Calculated properties

* CdZn6S7 in R3m: PET-OMAD-S (machine-learned potential) volume of the unit cell (hexagonal axes, 42 atoms) 837.8 Å³
* K5CuSe3 in P-62m: DFT (PBEsol) volume of the unit cell 312.7 Å³, number of atoms in the cell 9
* Hf5Ge3 in P63/mcm: r2SCAN meta-GGA volume of the unit cell (Z = 2) 301.8 Å³, volume per atom 18.86 Å³
* In2NAs in R3m: r2SCAN+SOC volume of the unit cell (hexagonal axes) 257.8 Å³, number of atoms in the cell 12
* Zn2AgKF6 in P4/mmm: HSE06 hybrid DFT volume of the unit cell 134.2 Å³, number of formula units Z 1
* Ti5NbTa2C6 in Amm2: DFT (PBEsol) volume of the unit cell 322.4 Å³, number of atoms in the cell 28, volume per atom 11.52 Å³
* FeCoAu2 in P4/mmm: r2SCAN meta-GGA volume of the unit cell 59.16 Å³, number of atoms in the cell 4
* Ta2MoCo in Fm-3m: PET-OMat-S (machine-learned potential) volume of the unit cell 250.8 Å³, number of formula units Z 4